Calculated properties

crystal, space group, method, plasma frequency ωp [eV], Fermi velocity vF (rms) [×10⁵ m/s], interconnect figure of merit ρλ [×10⁻¹⁶ Ω m²], minimum unscreened plasma frequency [eV], largest principal value of ωp [eV], product of bulk resistivity and mean free path (ρ0λ) along the optimal axis [×10⁻¹⁶ Ω m²]
SrPd3Ga9, C2/m, r2SCAN, 4.39, 6.77, 18.6, 4.14, 4.53, 17.8
CaSc2S3, No. 164, r2SCAN, 3.13, 4.53, 26.0, 1.12, 3.75, 18.2
Mo2Fe3Si, P63/mmc, r2SCAN, 3.27, 3.26, 16.3, 2.83, 3.47, 14.9
La3Mg3Ni2, No. 12, r2SCAN, 2.66, 3.08, 23.4, 2.29, 2.95, 19.5
Y2Pd2Pt4B, No. 139, r2SCAN, 3.40, 4.03, 19.8, 3.21, 3.73, 18.2
AcAg4Cd2, No. 139, r2SCAN, 5.00, 6.58, 14.1, 4.86, 5.28, 12.0
La3Au9Sn2, No. 71, r2SCAN, 3.46, 4.85, 21.2, 2.86, 4.19, 15.0
Mg2InSn2, Cmmm, r2SCAN, 7.80, 12.2, 10.5, 7.21, 8.58, 8.96
K3Ag2MgF9, No. 123, r2SCAN, 2.35, 3.87, 38.3, 0.08, 2.88, 25.5
Fe2NbS3, P21/m, r2SCAN+rVV10, 0.98, 1.94, 109, 0.40, 1.46, 54.2
Au2RhIn, P4/mmm, r2SCAN, 4.91, 8.56, 18.1, 2.74, 5.70, 13.9
LaPd2Al3, No. 191, r2SCAN, 5.42, 6.90, 12.4, 5.04, 5.60, 11.2
Sc3Ir2Sn3, No. 189, r2SCAN, 4.03, 5.84, 19.7, 3.31, 5.18, 13.8
W3Al, No. 63, r2SCAN, 3.24, 4.92, 24.3, 2.45, 3.76, 17.2
Sc4Rh2Cu, R-3m, r2SCAN, 4.05, 4.36, 13.6, 3.87, 4.13, 13.1
Pr3Ni4Ge4, No. 71, r2SCAN, 3.60, 3.56, 14.8, 2.76, 4.15, 11.5
Hf4SnC2Bi, No. 187, r2SCAN, 5.43, 7.35, 12.5, 2.47, 6.42, 9.01
Y2Ir2In3, No. 12, r2SCAN, 3.83, 5.15, 19.0, 3.33, 4.09, 16.1
BaAu4In6, No. 187, r2SCAN, 4.65, 7.40, 18.6, 4.07, 5.63, 13.3
NbBe3, No. 166, r2SCAN, 3.28, 3.92, 19.2, 2.84, 3.48, 17.4
Sc2In3Al, No. 65, r2SCAN, 4.26, 5.57, 16.6, 3.70, 4.96, 12.8
Ba2Cu2Zn3, No. 12, r2SCAN, 3.83, 4.71, 17.5, 3.19, 4.60, 12.8
La2YPd2AgIn3, No. 38, r2SCAN, 3.22, 4.04, 21.9, 2.20, 4.60, 11.2
Sc5Mg2Ir2Pd, P4/mbm, r2SCAN, 2.59, 2.32, 20.5, 1.94, 3.55, 14.4